YZrRu (P-62m) was studied in DFT-r2SCAN, where its field gradient Vzz (Y) equals 3.00 ×10²¹ V/m², its field gradient's asymmetry (Y) equals 0.72, its field gradient Vzz (Zr) equals 2.92 ×10²¹ V/m², its field gradient's asymmetry (Zr) equals 0.30, its quadrupole coupling size (Zr) equals 12.4 MHz and its highest NQR line (Zr) equals 3.66 MHz.
monoclinic Rb₂TlYF₆ (rubidium thallium yttrium fluoride) (P2₁/c) was studied in DFT-r2SCAN, where its field gradient Vzz (Rb) equals -2.91 ×10²¹ V/m², its field gradient's asymmetry (Rb) equals 0.81, its quadrupole coupling size (Rb) equals 9.41 MHz, its highest NQR line (Rb) equals 5.19 MHz, its field gradient Vzz (Tl) equals -4.14 ×10²¹ V/m² and its field gradient's asymmetry (Tl) equals 0.54.
cubic SrYPt₄ intermetallic (F-43m) was studied in DFT-r2SCAN, where its field gradient Vzz (Sr) equals 0.00 ×10²¹ V/m² and its field gradient Vzz (Y) equals 0.00 ×10²¹ V/m².
hexagonal Hf₄AlC₂Sb (P-6m2) was studied in DFT-r2SCAN, where its field gradient Vzz (Al) equals -5.26 ×10²¹ V/m², its field gradient's asymmetry (Al) equals 0.00, its quadrupole coupling size (Al) equals 18.6 MHz, its highest NQR line (Al) equals 5.59 MHz, its field gradient Vzz (C) equals 0.18 ×10²¹ V/m² and its field gradient's asymmetry (C) equals 0.00.